## InGa4Bi (F-43m)
r²SCAN results
nearest neighbours (Ga–Ga): 2.84 Å
nearest neighbours (Ga–Bi): 3.35 Å
nearest neighbours (In–Ga): 3.35 Å

## Ca3Pd4Al7 (C2/m)
r²SCAN results
nearest neighbours (Pd–Al): 2.52 Å
nearest neighbours (Ca–Pd): 2.95 Å

## CaPdAg3 (P21/m, no. 11)
r²SCAN results
nearest neighbours (Pd–Ag): 2.77 Å
nearest neighbours (Ag–Ag): 2.80 Å
nearest neighbours (Ca–Pd): 2.88 Å

## C5H5CoN7O2 (P21/c, no. 14)
r2SCAN+rVV10 results
nearest neighbours (O–H): 0.97 Å
nearest neighbours (C–H): 1.08 Å
nearest neighbours (N–N): 1.16 Å
nearest neighbours (O–N): 1.32 Å
nearest neighbours (C–N): 1.33 Å
nearest neighbours (Co–O): 2.06 Å